Calculated properties

r²SCAN gives Y2Pd2Al [C2/c] a mean Bader charge (Y) of 1.62 e, a mean Bader charge (Pd) of -1.86 e and a mean Bader charge (Al) of 0.47 e.
r²SCAN gives LaPd2SnBi [P4/nmm] a mean Bader charge (La) of 1.58 e, a mean Bader charge (Pd) of -0.79 e, a mean Bader charge (Sn) of 0.17 e and a mean Bader charge (Bi) of -0.17 e.
r²SCAN predicts that CuGa3Cr8Se16 [P-4m2] has a mean Bader charge (Cu) of 0.48 e, a mean Bader charge (Ga) of 1.02 e, a mean Bader charge (Cr) of 1.25 e and a mean Bader charge (Se) of -0.84 e.
r²SCAN gives CaY [P-3m1] a mean Bader charge (Ca) of 0.65 e and a mean Bader charge (Y) of -0.65 e.
r²SCAN predicts that Au2NiAl [P4/mmm] has a mean Bader charge (Au) of -1.02 e, a mean Bader charge (Ni) of 0.14 e and a mean Bader charge (Al) of 1.89 e.
r²SCAN+U gives KLiPu2Cl8 [P2/m] a mean Bader charge (K) of 0.86 e, a mean Bader charge (Li) of 0.93 e, a mean Bader charge (Pu) of 2.08 e and a mean Bader charge (Cl) of -0.74 e.
r²SCAN+rVV10 gives Na2BaCaBr6 [R3] a mean Bader charge (Na) of 0.87 e, a mean Bader charge (Ba) of 1.58 e, a mean Bader charge (Ca) of 1.58 e and a mean Bader charge (Br) of -0.82 e.
r²SCAN predicts that SrYIr4 [F-43m] has a mean Bader charge (Sr) of 1.29 e, a mean Bader charge (Y) of 1.79 e and a mean Bader charge (Ir) of -0.77 e.